According to r²SCAN+rVV10, La4PtTeSe2 (P2/m) has a field gradient Vzz (Te) of 2.27 ×10²¹ V/m² and a field gradient's asymmetry (Te) of 0.15. At the r²SCAN, from the optical spectrum level, SrPdGa3 (Cmcm) shows a plasma energy of the free electrons of 4.11 eV. According to DFT-HSE06, C12H9FOS2 (P2_1) has a calculated band gap of 3.13 eV. At the DFT-r2SCAN level, Y2RuGe2 (C2/m) shows a resistivity times mean free path along worst axis of 49.0 ×10⁻¹⁶ Ω m² and a spin polarisation of current of 29 %. At the r²SCAN with the coupling to phonons level, ZrGeSi (Cmcm) (spin-orbit: if heavy) shows a Sommerfeld coefficient γ in r2SCAN, with any correction for spin-orbit coupling of 1.64 mJ/(mol K²). According to r²SCAN+U, Ba8V7O22 (C2/m) has a Curie Weiss temperature of 177 K. According to DFT-PBEsol, La3In2 (Immm) ((010)-plane biaxial strain: -3.6%) has a lowest optical phonon at the zone centre (negative if imaginary) of -43.44 cm⁻¹. At the DFT-r2SCAN level, VNi9In2 (P4/mmm) shows a reflectance (450 nm) of 62 %, a reflectance (550 nm) of 68 %, a reflectance (633 nm) of 67 % and a reflectance (650 nm) of 68 %. According to DFT-r2SCAN, Hf3Ru2Sn2 (I4/mmm) has a volume of 20.2 Å³/atom. At the DFT-r2SCAN level, FePd2Cu (I4/mmm) shows a magnetisation of 0.85 T and a spin polarisation at Fermi level of -46 %. At the DFT-r2SCAN level, UCr4C4 (I4/m) shows a volume of 10.9 Å³/atom. At the r²SCAN+U level, Mg2Ni2Ta2O9 (P-3c1) shows a rms displacement along one axis at 0 K (Mg) of 0.049 Å, a rms displacement along one axis at 0 K (Ni) of 0.039 Å, a rms displacement along one axis at 0 K (Ta) of 0.027 Å and a rms displacement along one axis at 0 K (O) of 0.052 Å. At the r²SCAN+rVV10 level, C13H18ClNO (P-1) shows an electron mass (along a) of 1.8 m_e. According to DFT-r2SCAN, Hf3NbB4 (Amm2) has a field gradient Vzz (Nb) of -7.33 ×10²¹ V/m², a field gradient's asymmetry (Nb) of 0.27, a quadrupole coupling size (Nb) of 56.7 MHz and a highest NQR line (Nb) of 9.39 MHz. At the DFT-r2SCAN level, CoAuCu (P3m1) ((11-20)-plane biaxial strain: +1%) shows a volume of 13.9 Å³/atom. At the DFT-r2SCAN level, Sr2Pt2Ga (C2/c) shows a volume of 23.5 Å³/atom. At the r²SCAN+rVV10 level, AuSnSb2 (Cmmm) shows a resistivity times mean free path along worst axis of 10.2 ×10⁻¹⁶ Ω m². At the r²SCAN+rVV10 level, Ni2VSe4 (P-42m) shows an electrons per atom (filled shells, Ni 3d) of 8.6, a band centre from the Fermi level (filled shells, Ni 3d) of -2.20 eV, an electrons per atom (filled shells, V 3d) of 3.9, a band centre from the Fermi level (filled shells, V 3d) of -2.26 eV, an electrons per atom (filled shells, Se 4p) of 4.5 and a band centre from the Fermi level (filled shells, Se 4p) of -3.18 eV. According to DFT-r2SCAN, La4NiZn (P2_1/m) has a volume of 30.0 Å³/atom. According to DFT-r2SCAN, Ca3Pd8Bi (R3m) has a mean Bader charge (Ca) of 1.39 e, a mean Bader charge (Pd) of -0.54 e and a mean Bader charge (Bi) of 0.18 e. At the DFT-r2SCAN level, ScRhIrAl (F-43m) shows an electrons per atom (filled shells, Sc 3d) of 1.9, a band centre from the Fermi level (filled shells, Sc 3d) of -3.22 eV, an electrons per atom (filled shells, Rh 4d) of 8.4, a band centre from the Fermi level (filled shells, Rh 4d) of -3.15 eV, an electrons per atom (filled shells, Ir 5d) of 8.1 and a band centre from the Fermi level (filled shells, Ir 5d) of -3.28 eV. At the DFT-r2SCAN level, KYF4 (P4/mmm) shows a calculated band gap of 7.25 eV. According to DFT-r2SCAN, ZnTeO3 (Pbca) (calculated at 300 K) has a median free path (heat carriers) of 18 nm, a median speed (heat carriers) of 1.9 km/s and a median lifetime (heat carriers) of 7.8 ps. At the DFT (LDA) level, KTaO3 (Pm-3m) (remark: doubtful) shows a hole mass (harmonic mean over directions) of 1.398 m_e.